{"formula": "YGaN2", "sg": "I41/amd", "xc": "DFT (LDA)", "cell volume V (Z = 4) [Å³]": 191.7}
{"formula": "CsCl-type CsF", "sg": "Pm-3m", "xc": "r²SCAN0", "cell volume V [Å³]": 47.38, "number of atoms in the cell": 2}
{"formula": "C14 Laves phase TaCo₂", "xc": "DFT-PBEsol", "cell volume V (Z = 4) [Å³]": 146.1}
{"formula": "Ag1 Cd1 Li2", "sg": "F-43m", "xc": "PET-OMAD-S (machine-learned potential)", "cell volume V (Z = 4) [Å³]": 270.9, "volume per atom [Å³]": 16.93}